Ca8Rh2Ga (Cm) by r2SCAN meta-GGA => E above hull 79 meV atom⁻¹, atomisation energy per atom 3.02 eV per atom, DOS(E_F) 0.82 per eV per atom, unenhanced Sommerfeld coefficient γ 21.3 mJ/(mol K²), crystal density 3.02 g cm⁻³
CoAuInSb (Pm), ordered Pm structure with 50% unlike-atom pairs by PBEsol+DMFT => Sommerfeld coefficient γ 8.528 mJ/(mol K²)
Y₂Ni₃IrSi₄ (P-4m2) by r2SCAN meta-GGA => E above hull 0.0 meV atom⁻¹, atomisation energy per atom 5.75 eV per atom, DOS(E_F) 0.43 per eV per atom, unenhanced Sommerfeld coefficient γ 10.2 mJ/(mol K²), crystal density 7.29 g cm⁻³, formation energy per atom including spin-orbit coupling -0.948 eV per atom
La₅Ni₂Ga₃ (Cmcm) by r2SCAN meta-GGA => E above hull 0.0 meV atom⁻¹, atomisation energy per atom 4.28 eV per atom, DOS(E_F) 0.85 per eV per atom, unenhanced Sommerfeld coefficient γ 20.1 mJ/(mol K²), crystal density 6.81 g cm⁻³
PdAg (Fddd) by PBEsol+DMFT => Sommerfeld coefficient γ 1.302 mJ/(mol K²)
Ba2Co(AsO4)2 (P-1) by r2SCAN+U => vibrational entropy at 50 K 34 J/(mol K), vibrational entropy at 100 K 100 J/(mol K), vibrational entropy at 200 K 220 J/(mol K), vibrational entropy at 298 K 311 J/(mol K), vibrational entropy at 600 K 504 J/(mol K), vibrational entropy at 1000 K 662 J/(mol K)
Ru₂Co₃ (Immm), (001) slab, 12.6 Å thick layer by PBEsol+DMFT => Sommerfeld coefficient γ 62.80 mJ/(mol K²)
BaCuAs (P-6m2) by DFT (PBEsol) => lowest zone-centre optic mode frequency (negative when imaginary) 99.99 1/cm, orientation-averaged linear thermal expansion coefficient α_L(300 K) 14.66 10⁻⁶/K, linear thermal expansion coefficient perpendicular to the c axis at 300 K 12.30 10⁻⁶/K, linear expansion coefficient α_∥c at 300 K 19.38 10⁻⁶/K, macroscopic Grüneisen parameter at 300 K 1.546, C_p at 300 K 73.98 J/(mol K)